First-principles data

| formula | symmetry | functional | result |
|---|---|---|---|
| cubic YNaK₂F₆ | Fm3̄m | r2SCAN | average Bader charge of K 0.91 e; average Bader charge of Na 0.90 e; average Bader charge of Y 2.34 e; average Bader charge of F -0.84 e |
| C17H13NO4Ti | P21 | r2SCAN+rVV10 | average Bader charge of N -1.38 e; average Bader charge of H 0.11 e; average Bader charge of Ti 1.95 e; average Bader charge of C 0.18 e; average Bader charge of O -1.24 e |
| rhombohedral Al₂RaAs₂O₇ | R32 | r2SCAN | average Bader charge of Ra 1.74 e; average Bader charge of Al 2.57 e; average Bader charge of As 1.77 e; average Bader charge of O -1.49 e |
| rhombohedral GaBiO₃ | R3c | r2SCAN | average Bader charge of Bi 1.95 e; average Bader charge of Ga 2.00 e; average Bader charge of O -1.32 e |
| monoclinic MnYNa₂Se₄ | P2/m | r2SCAN | average Bader charge of Na 0.86 e; average Bader charge of Y 1.96 e; average Bader charge of Mn 1.23 e; average Bader charge of Se -1.23 e |
| hexagonal Zn₂CoLa₆ | P6̄2m | r2SCAN | average Bader charge of La 0.68 e; average Bader charge of Co -1.51 e; average Bader charge of Zn -1.28 e |
| monoclinic RbCuSe₂O₈ | C2/m | r2SCAN | average Bader charge of Rb 0.93 e; average Bader charge of Cu 1.38 e; average Bader charge of Se 2.92 e; average Bader charge of O -1.02 e |
| triclinic C₉H₁₀ClNO₅S | P1̄ | r2SCAN+rVV10 | average Bader charge of C 0.19 e; average Bader charge of H 0.16 e; average Bader charge of O -0.96 e; average Bader charge of N 0.38 e; average Bader charge of S 1.26 e; average Bader charge of Cl -0.20 e |
| Ca4Cr7Al51 | P-3m1 | r2SCAN | average Bader charge of Ca 1.29 e; average Bader charge of Cr -2.26 e; average Bader charge of Al 0.21 e |
| monoclinic NbRb₂Se₂S | C2/m | r2SCAN+rVV10 | average Bader charge of Rb 0.82 e; average Bader charge of Nb 1.59 e; average Bader charge of Se -1.08 e; average Bader charge of S -1.07 e |
| trigonal RhLiRb₂H₆ | P3̄m1 | r2SCAN | average Bader charge of Rb 0.82 e; average Bader charge of Li 0.87 e; average Bader charge of Rh 0.09 e; average Bader charge of H -0.43 e |
| KAgCoBr4 | I-4 | r2SCAN+U+rVV10 | average Bader charge of K 0.85 e; average Bader charge of Ag 0.48 e; average Bader charge of Co 1.08 e; average Bader charge of Br -0.60 e |